Hf4Ga3 (space group P6/mmm) was studied in r2SCAN, where its electronic density of states N(E_F) with SO coupling equals 0.28 per eV per atom. SrPdAs (space group P6₃/mmc, No. 194) was studied in r2SCAN (remark: doubtful: the k-mesh, or the interpolation on it, may be too coarse), where its c-axis resistivity due to electron-phonon scattering at 300 K equals 695.3 uOhm cm. Within HSE06+SOC, electron carriers in Ag₃(SO₄)F (space group P-43m, No. 215) is found to have a maximum PF/τ at 300 K of 2.8 ×10¹⁰ W/(m K² s), a maximum PF/τ at 600 K of 7.8 ×10¹⁰ W/(m K² s) and a maximum PF/τ at 900 K of 14 ×10¹⁰ W/(m K² s). Tb₅NiPb₃ (space group P6₃/mcm, No. 193) was studied in r2SCAN, where its shear elastic modulus equals 35.3 GPa, its Young's modulus (Y) equals 89.3 GPa, its lateral contraction ratio ν equals 0.27, its mass density equals 10 g/cm³, its hydrostatic bulk modulus equals 61.8 GPa and its elastic anisotropy (universal index) equals 0.15.